* Ge4N6Sr (Cm): r2SCAN conventional cell volume 300.5 Å³, number of atoms in the cell 22
* Ga3O3Sc (C2/m): r2SCAN conventional cell volume (Z = 4) 400.1 Å³
* GeP2Zr4 (Cmcm): r2SCAN conventional cell volume (28 atoms) 556.9 Å³
* FeRhTa (P6_3/mmc): r2SCAN conventional cell volume 82.15 Å³, number of atoms in the cell 6
* Co2Si2Ta (I4/mmm): PET-OMat-S (machine-learned potential) conventional cell volume 127.7 Å³, number of atoms in the cell 10
* Pt: optB86b-vdW conventional cell volume (4 atoms) 61.57 Å³
* Sr-åkermanite (MgO7Si2Sr2): optB88-vdW conventional cell volume 334.8 Å³, number of atoms in the cell 24, volume per atom 13.95 Å³
* Hf2Ta2O9 (Amm2): r2SCAN conventional cell volume 362.4 Å³, number of atoms in the cell 26